formula	symmetry	system	functional	remark	result
ordered Mg2.75Hg0.25As2	C2	temperature: 300	Boltzmann equation in r2SCAN+rVV10	-	κl,avg (300 K, phonon BTE, r2SCAN) 1.08 W/(m K); mean relative phonon linewidth at 300 K (dispersion-corrected r2SCAN) 2.2 %
RbLi6IrO6	R-3m	-	r2SCAN meta-GGA	-	cohesive energy with SOC 4.16 eV/atom
Sc2Ru4GaAl	P4/mmm	Sn at the Ga position, 1 in 4	PET-OMAD-S (machine-learned potential)	-	substitution energy -0.17 eV
ZnUF6	C2/m	-	r2SCAN+U shifted to the HSE06 gap	-	refractive index in the long-wavelength limit 1.48; optical dielectric constant 2.18; n(589 nm) 1.49; static electronic birefringence 0.004; birefringence Δn at 589 nm 0.004; Abbe number 62
BaMg2Cu3	P4/mmm	-	HSE06 hybrid DFT	-	V/N 20.4 Å3/atom
ordered Rb0.6Li0.4I	Immm	-	r2SCAN meta-GGA	-	lowest optical phonon frequency at Γ (imaginary shown as negative) -69.28 cm⁻¹; static refractive index n(0) averaged over directions 1.757
orthorhombic Ni2Si(100)/cubic AlAs(100) interface	-	-	r2SCAN+rVV10	this method failed a lab check: work of separation	work of separation W_sep 2.56 J/m^2
Y4RuIr3	P4/mmm	-	r2SCAN meta-GGA	-	DOS(EF) 0.36 per eV per atom
Nb2IrPdSi2	Pmc21	(010) surface, 7.3 Å film	r2SCAN+D3(BJ)-ATM	-	E_surf 3.03 J/m^2
Zr2N2Te	P-3m1	-	DFT-LDA	doubtful: it includes the strain energy of another functional's geometry	E_f -1.71 eV/atom
EuI2F	P63/mmc	-	HSE06 hybrid DFT	-	theoretical Eg 0.00 eV
TmIr	Pm-3m	-	r2SCAN meta-GGA	-	site-projected moment m(Ir), neglecting 4f moments 0.08 μ_B
CdSn3O4	Amm2	-	HSE06+D3(BJ)	-	lowest optical phonon frequency at Γ (imaginary shown as negative) 76.91 cm⁻¹
Hg2SnGeAs3P	P1	-	DFT (PBEsol)	-	transverse sound velocity vt of the polycrystalline aggregate 2.006 km s⁻¹; elastic-constant Debye temperature TD 225.9 K
BaIrZn2Ge	P4/mmm	-	r2SCAN meta-GGA	-	electric field gradient (EFG) Vzz at barium nuclei -1.23 ×10²¹ V/m²; ηQ(Ba) 0.00; magnitude of CQ(Ba) 7.04 MHz; highest Ba NQR frequency 3.52 MHz; electric field gradient (EFG) Vzz at zinc nuclei -15.8 ×10²¹ V/m²; ηQ(Zn) 0.26
YNiAl3	Pnma	-	r2SCAN meta-GGA	-	resistivity–mean free path product along the worst axis 46.1 ×10⁻¹⁶ Ω m²
NiPd3Te6	R3m	-	MACE-MPA-0 (machine-learned potential)	without LO-TO splitting	highest Γ-point phonon frequency 194 cm⁻¹
C15 LaRu2	-	-	r2SCAN0	-	E_f -0.25 eV/atom
MgZnTe2	Pmn21	-	r2SCAN and r2SCAN+rVV10	-	highest linear electro-optical (Pockels) coefficient 3.28 pm/V; largest EO figure of merit n³r 51.8 pm/V; maximum n³r/ε with ε along the applied field 5.92 pm/V
Sc4CoRh2	R-3m	-	r2SCAN meta-GGA	-	DOS(EF) 0.59 per eV per atom
La2TeF4	R-3m	-	r2SCAN meta-GGA	-	highest longitudinal-optic (LO) polar mode frequency 421 cm⁻¹
Gd2Cu2As3O	P4/nmm	(001) slab	r2SCAN meta-GGA	-	E_surf 0.95 J/m^2
Sr(NO3)2	Pa-3	Cu in an interstitial position, in equilibrium with the phases into which the crystal would decompose	r2SCAN with HSE06 band edges	further charges may be stable	defect formation energy E^f for a mid-gap Fermi level 3.15 eV
Fe6OF11	Cm	-	r2SCAN+U	-	single-crystal elastic constant C11 175 GPa; single-crystal elastic constant C12 66.8 GPa; single-crystal elastic constant C13 110 GPa; single-crystal elastic constant C22 195 GPa; single-crystal elastic constant C23 64.6 GPa; single-crystal elastic constant C33 179 GPa